First-principles data

crystal, symmetry, method, remark, result
non-crystalline Nb₂O₅-doped HfO₂ (17.6 mol% Nb₂O₅), -, DFT (r2SCAN), a learned potential made the glass, ε(0) 20.531
Bi₂FeGaO₆ (bismuth iron gallium oxide), "P1, No. 1", r²SCAN+U, -, electron band mass 0.53 m₀
intermetallic Ni₂ZnGa, "P4/mmm, No. 123", DFT (r2SCAN), -, modulus of rigidity (G) 40.0 GPa; Young's modulus E 111 GPa; Poisson's ratio ν 0.39; theoretical density 8.92 g cm⁻³; K 173 GPa; elastic anisotropy index Aᵁ 29
intermetallic Mg₂ScPd₂, "C2/m, No. 12", MACE-MPA-0 (machine-learned potential), -, heat of formation -0.6 eV atom⁻¹